Calculated properties

Crystal & Symmetry & System & Functional & Remark & Result \\
\hline
tetragonal Y4Si2O7S3 & I41/amd & hole carriers & HSE06 & - & Seebeck coefficient α for a doping density of 1e+18/cm³ at 300 K 518 μV/K; Seebeck coefficient α for a doping density of 1e+19/cm³ at 300 K 322 μV/K \\
tetragonal ordered Ge0.25Si0.75 & P-4m2 & conduction electrons & r2SCAN + SOC & The undoped crystal's own electrons and holes change the coefficient by 10 μV/K or more up to 10¹⁸ per cm³ at 600 K and up to 10¹⁹ at 900 K, and the second set's often at heavier doping and lower temperature too. Those values hang on the gap, and on giving electrons and holes the same relaxation time. r2SCAN usually makes a gap too narrow. HSE06 gives these bands a gap of 0.89 eV & Seebeck coefficient α for a doping density of 1e+18/cm³ at 300 K -369 μV/K; Seebeck coefficient α for a doping density of 1e+19/cm³ at 300 K -189 μV/K; Seebeck coefficient α for a doping density of 1e+20/cm³ at 300 K -94 μV/K; Seebeck coefficient α for a doping density of 1e+21/cm³ at 300 K -36 μV/K \\
monoclinic OsSbTe & P21/c & conduction electrons & HSE06 + SOC & - & Seebeck coefficient α for a doping density of 1e+18/cm³ at 300 K -541 μV/K; Seebeck coefficient α for a doping density of 1e+19/cm³ at 300 K -345 μV/K; Seebeck coefficient α for a doping density of 1e+20/cm³ at 300 K -167 μV/K; Seebeck coefficient α for a doping density of 1e+21/cm³ at 300 K -82 μV/K \\
4H-CdBr2 & - & hole carriers & HSE06 + SOC & - & Seebeck coefficient α for a doping density of 1e+18/cm³ at 300 K 655 μV/K; Seebeck coefficient α for a doping density of 1e+19/cm³ at 300 K 459 μV/K; Seebeck coefficient α for a doping density of 1e+20/cm³ at 300 K 279 μV/K; Seebeck coefficient α for a doping density of 1e+21/cm³ at 300 K 124 μV/K \\
cubic Ba2SrSeO6 & Fm-3m & hole carriers & r2SCAN + SOC & - & Seebeck coefficient α for a doping density of 1e+18/cm³ at 300 K 776 μV/K; Seebeck coefficient α for a doping density of 1e+19/cm³ at 300 K 578 μV/K; Seebeck coefficient α for a doping density of 1e+20/cm³ at 300 K 380 μV/K; Seebeck coefficient α for a doping density of 1e+21/cm³ at 300 K 191 μV/K \\
tetragonal MgBeS2 & I-42d & conduction electrons & r2SCAN + SOC & - & Seebeck coefficient α for a doping density of 1e+18/cm³ at 300 K -380 μV/K; Seebeck coefficient α for a doping density of 1e+19/cm³ at 300 K -191 μV/K; Seebeck coefficient α for a doping density of 1e+20/cm³ at 300 K -57 μV/K \\
tetragonal BaSrTi2N4 & P4mm & hole carriers & HSE06 + SOC & - & Seebeck coefficient α for a doping density of 1e+18/cm³ at 300 K 647 μV/K; Seebeck coefficient α for a doping density of 1e+19/cm³ at 300 K 450 μV/K; Seebeck coefficient α for a doping density of 1e+20/cm³ at 300 K 261 μV/K; Seebeck coefficient α for a doping density of 1e+21/cm³ at 300 K 109 μV/K \\
tetragonal AgCd2GaS4 & I-42m & conduction electrons & r2SCAN + SOC & - & Seebeck coefficient α for a doping density of 1e+18/cm³ at 300 K -268 μV/K; Seebeck coefficient α for a doping density of 1e+19/cm³ at 300 K -103 μV/K; Seebeck coefficient α for a doping density of 1e+20/cm³ at 300 K -28 μV/K \\
orthorhombic SrZrO3 & Cmcm & conduction electrons & r2SCAN + SOC & - & Seebeck coefficient α for a doping density of 1e+18/cm³ at 300 K -474 μV/K; Seebeck coefficient α for a doping density of 1e+19/cm³ at 300 K -280 μV/K; Seebeck coefficient α for a doping density of 1e+20/cm³ at 300 K -115 μV/K; Seebeck coefficient α for a doping density of 1e+21/cm³ at 300 K -51 μV/K \\
delafossite CuGaO2 & - & hole carriers & HSE06 + SOC & - & Seebeck coefficient α for a doping density of 1e+18/cm³ at 300 K 783 μV/K; Seebeck coefficient α for a doping density of 1e+19/cm³ at 300 K 584 μV/K; Seebeck coefficient α for a doping density of 1e+20/cm³ at 300 K 386 μV/K; Seebeck coefficient α for a doping density of 1e+21/cm³ at 300 K 190 μV/K \\
hexagonal SrCuSb & P63/mmc & hole carriers & HSE06 + SOC & - & Seebeck coefficient α for a doping density of 1e+18/cm³ at 300 K 253 μV/K; Seebeck coefficient α for a doping density of 1e+19/cm³ at 300 K 98 μV/K; Seebeck coefficient α for a doping density of 1e+20/cm³ at 300 K 38 μV/K \\
CaRh2Ge2 & I4/mmm & holes & r2SCAN + SOC & The undoped crystal's own electrons and holes change the coefficient by 10 μV/K or more up to 10²¹ per cm³ at 300 K, up to 10²¹ at 600 K and up to 10²¹ at 900 K, and the second set's often at heavier doping and lower temperature too. Those values hang on the overlap, and on giving electrons and holes the same relaxation time. HSE06 gives these bands no gap & Seebeck coefficient α for a doping density of 1e+18/cm³ at 300 K 0 μV/K; Seebeck coefficient α for a doping density of 1e+19/cm³ at 300 K 0 μV/K; Seebeck coefficient α for a doping density of 1e+20/cm³ at 300 K 0 μV/K; Seebeck coefficient α for a doping density of 1e+21/cm³ at 300 K 0 μV/K \\
cubic Hf3GeO8 & P-43m & conduction electrons & r2SCAN + SOC & - & Seebeck coefficient α for a doping density of 1e+18/cm³ at 300 K -617 μV/K; Seebeck coefficient α for a doping density of 1e+19/cm³ at 300 K -419 μV/K; Seebeck coefficient α for a doping density of 1e+20/cm³ at 300 K -228 μV/K; Seebeck coefficient α for a doping density of 1e+21/cm³ at 300 K -78 μV/K \\
triclinic Pd(AsF6)2 & P-1 & hole carriers & HSE06 + SOC & The holes are so heavy that they may hop rather than move in bands, which the calculation assumes & Seebeck coefficient α for a doping density of 1e+18/cm³ at 300 K 796 μV/K; Seebeck coefficient α for a doping density of 1e+19/cm³ at 300 K 597 μV/K; Seebeck coefficient α for a doping density of 1e+20/cm³ at 300 K 398 μV/K; Seebeck coefficient α for a doping density of 1e+21/cm³ at 300 K 194 μV/K \\
orthorhombic La3NS3 & Pnma & hole carriers & r2SCAN + SOC & - & Seebeck coefficient α for a doping density of 1e+18/cm³ at 300 K 635 μV/K; Seebeck coefficient α for a doping density of 1e+19/cm³ at 300 K 436 μV/K; Seebeck coefficient α for a doping density of 1e+20/cm³ at 300 K 240 μV/K; Seebeck coefficient α for a doping density of 1e+21/cm³ at 300 K 80 μV/K \\
hexagonal Ba2InAlO5 & P63/mmc & hole carriers & HSE06 + SOC & - & Seebeck coefficient α for a doping density of 1e+18/cm³ at 300 K 691 μV/K; Seebeck coefficient α for a doping density of 1e+19/cm³ at 300 K 494 μV/K; Seebeck coefficient α for a doping density of 1e+20/cm³ at 300 K 307 μV/K; Seebeck coefficient α for a doping density of 1e+21/cm³ at 300 K 152 μV/K \\